Simulation summary

Crystal	Symmetry	Method	Result
ZrSiO4	I41/amd	r2SCAN	conventional cell volume (Z = 4) 261.6 Å³; volume per atom 10.90 Å³
Ti2NbIn	Cmmm	PBEsol	conventional cell volume 142.0 Å³; number of atoms in the cell 8